When Ba1 Mg1 Pd2 [Pmmn, orthorhombic] is calculated with r2SCAN, the energy above hull (E_hull) is 72 meV atom⁻¹, the cohesive energy Ec is 3.57 eV atom⁻¹, the density of states at the Fermi level is 0.39 per eV per atom, the bare Sommerfeld coefficient is 3.72 mJ/(mol K²) and the crystal density is 6.16 g cm⁻³. We ran PBEsol+DMFT on L12 TiAl3 [Pm-3m, cubic] and found that its γel is 6.080 mJ/(mol K²). When As16 Be7 Pb1 Sn8 [I-4, tetragonal] is calculated with r2SCAN, harmonic, the r2SCAN first phonon gap ω_top/ω_bottom (no gap = 1) is 1.81, the r2SCAN ZPE is 39.5 meV atom⁻¹ and the DFT (r2SCAN) vibrational entropy at T = 298 K is 1024 J/(mol K). We ran PBEsol+DMFT on Ba4NiP [P2/m] and found that its γel is 8.760 mJ/(mol K²). We ran PBEsol+DMFT on Ag1 Ga2 Pd1 Ti2 [P-6m2, hexagonal] (at 12 GPa) and found that its γel is 12.036 mJ/(mol K²). We ran r2SCAN on Ag3 Cr1 S4 [Pmn2_1, orthorhombic] and found that its energy above hull (E_hull) is 119 meV atom⁻¹, its cohesive energy Ec is 3.29 eV atom⁻¹, its density of states at the Fermi level is 0.45 per eV per atom, its bare Sommerfeld coefficient is 8.40 mJ/(mol K²) and its crystal density is 4.82 g cm⁻³. When Mn1 W5 [Cmmm, orthorhombic] is calculated with r2SCAN, the energy above hull (E_hull) is 106 meV atom⁻¹, the cohesive energy Ec is 7.07 eV atom⁻¹, the density of states at the Fermi level is 0.55 per eV per atom, the bare Sommerfeld coefficient is 7.74 mJ/(mol K²), the crystal density is 17.5 g cm⁻³ and the heat of formation with spin-orbit effects included is 0.114 eV atom⁻¹. We ran r2SCAN on Rh4 Si1 Sn1 Zn2 [P4/mmm, tetragonal] and found that its energy above hull (E_hull) is 38 meV atom⁻¹, its cohesive energy Ec is 4.69 eV atom⁻¹, its density of states at the Fermi level is 0.27 per eV per atom, its bare Sommerfeld coefficient is 5.12 mJ/(mol K²), its crystal density is 10.3 g cm⁻³ and its heat of formation with spin-orbit effects included is -0.602 eV atom⁻¹. When Ca1 Ge2 Zn6 [P4/mmm, tetragonal] is calculated with r2SCAN, the energy above hull (E_hull) is 73 meV atom⁻¹, the cohesive energy Ec is 2.25 eV atom⁻¹, the density of states at the Fermi level is 0.21 per eV per atom, the bare Sommerfeld coefficient is 4.50 mJ/(mol K²) and the crystal density is 6.29 g cm⁻³. We ran a learned potential, quasi-harmonic to first order, at constant pressure, without any electrons' part, on a structure that the potential relaxed and DFT didn't on Cu1 Ga1 Te4 Zn2 [I-42m, tetragonal] and found that its molar heat capacity Cp at 300 K using a machine-learning force field is 192.8 J/(mol K). When Sr2MgGa3Ge4 [P-4m2] is calculated with r2SCAN, the energy above hull (E_hull) is 78 meV atom⁻¹, the cohesive energy Ec is 3.32 eV atom⁻¹, the density of states at the Fermi level is 0.26 per eV per atom, the bare Sommerfeld coefficient is 6.1 mJ/(mol K²) and the crystal density is 5.22 g cm⁻³. We ran r2SCAN on Cr1 Nb2 Si6 [C222, orthorhombic] and found that its energy above hull (E_hull) is 65 meV atom⁻¹, its cohesive energy Ec is 5.31 eV atom⁻¹, its density of states at the Fermi level is 0.15 per eV per atom, its bare Sommerfeld coefficient is 3.15 mJ/(mol K²) and its crystal density is 5.44 g cm⁻³. We ran r2SCAN on AgIn with Ni on 4 of 10 Ag sites (remark: it fails the test of stability) and found that its relative volume change upon formation from the pure elements is -6.32 %, its enthalpy of formation is -0.0405 eV/atom and its formation energy relative to competing phases is 0.099 eV/atom. We ran r2SCAN on C6 Pb1 Si5 [C222, orthorhombic] and found that its lowest zone-center optical phonon frequency (negative if imaginary) is 164.1 cm-1, its mean coefficient of linear thermal expansion at T = 300 K is 2.863 ppm/K, its mode-averaged Grüneisen parameter at T = 300 K is 0.815, its isobaric heat capacity at 300 K is 175.7 J/(mol K) and its entropy at 298.15 K is 129.2 J/(mol K). We ran r2SCAN on Au2 Co1 La4 [C2/m, monoclinic] and found that its energy above hull (E_hull) is 61 meV atom⁻¹, its cohesive energy Ec is 4.39 eV atom⁻¹, its density of states at the Fermi level is 0.89 per eV per atom, its bare Sommerfeld coefficient is 14.77 mJ/(mol K²), its crystal density is 8.28 g cm⁻³ and its heat of formation with spin-orbit effects included is -0.498 eV atom⁻¹. We ran r2SCAN on B1 Pd5 Sc1 [P4/mmm, tetragonal] and found that its energy above hull (E_hull) is 61 meV atom⁻¹, its cohesive energy Ec is 4.94 eV atom⁻¹, its density of states at the Fermi level is 0.39 per eV per atom, its bare Sommerfeld coefficient is 6.37 mJ/(mol K²) and its crystal density is 9.76 g cm⁻³.